Calculations on Rh3Sb (I4/mmm) with r2SCAN yield a volume of the unit cell (8 atoms) of 121.8 Å³.

With r2SCAN, we obtain for hexagonal strontium copper zinc silicide (Sr2CuZnSi2) (P-6m2) a unit-cell volume (6 atoms) of 139.6 Å³.